Simulation summary

| Formula | Symmetry | Theory | Remark | Result |
|---|---|---|---|---|
| delafossite ScAgO2 | - | DFT-PBE | - | total magnetic moment 0.00 μB per formula unit |
| TiCoGa4Al | P4/mmm | BEEF-vdW | - | net magnetic moment 0.00 μB per formula unit |
| Co-Cu-Al compound Co2Cu3Al3 | Pmmm | SOGGA | another spin order may be lower | net moment per formula unit 0.63 μB |
| Sr3La3Al3Ti2ReO18 | Cm | DFT-HSE06 | - | total moment μ_tot 0.00 μB per formula unit |
| TlVO3 | Pnma | DFT-r2SCAN | - | net magnetisation per formula unit 0.00 Bohr magnetons |
| Gd2Ni8GaGe | Immm | DFT-PBEsol | another spin order may be lower | total spin moment 14.14 μB per formula unit |
| SrGaGe (strontium gallium germanide) | P63mc | DFT-r2SCAN | - | net moment per formula unit 0.00 μB |
| Ti6Ge2N9 | P-3m1 | DFT-r2SCAN | - | net magnetic moment 0.00 μB per formula unit |
| Sr8Bi3SbTe2 | P1 | r2SCAN+rVV10 | - | total spin moment 0.00 μB per formula unit |
| CrAs2Se6 | R3 | rev-vdW-DF2 | another spin order may be lower | total magnetic moment 2.04 μB per formula unit |
| Co-Pt-Ni compound Co3Pt3Ni2 | Immm | DFT-HSE06 | - | total magnetic moment 8.95 μB per formula unit |
| CoNi2Zn | P4/mmm | DFT (LDA) | other calculations of this phase find no net moment | magnetic moment 2.37 μB per formula unit |
| Ge4SiS6 | Cc | r2SCAN+rVV10 | - | magnetic moment 0.00 μB/formula unit |
| Co3Ge (cobalt germanide) | Pm-3m | DFT (LDA) | - | total spin moment per formula unit 3.05 μB |
| Rb2N3Br | P4/mbm | r2SCAN+rVV10 | - | total spin moment 0.00 μB/formula unit |
| Mo2CsSbO8 | Pccm | DFT-r2SCAN | - | magnetic moment 0.00 μB per formula unit |
| Cu2GeTe2Se | Imm2 | DFT-r2SCAN | - | net magnetic moment 0.00 μB/formula unit |
| Sr3Mg3Hg8 | Immm | DFT-r2SCAN | - | net moment per formula unit 0.00 μB |
| Ti-Fe-Co compound TiFeCo4 | F-43m | DFT-PBEsol | - | net magnetisation per formula unit 7.23 Bohr magnetons |
| FePd2Cu | I4/mmm | DFT-r2SCAN | - | total spin moment 3.94 μB/formula unit |
| GdNiBi | F-43m | DFT-r2SCAN | other calculations of this phase find no net moment | total magnetic moment per formula unit 7.00 μB |
| LiSbO3 | C2/m | DFT-PBE | - | net magnetisation per formula unit 0.00 Bohr magnetons |
| Sr-Rh-Zn compound Sr2RhZn | P21/m | DFT-r2SCAN | - | magnetic moment 0.00 μB per formula unit |
| wolframite-type MoNiO4 | P2/c | r2SCAN+U | - | magnetic moment 0.00 μB per formula unit |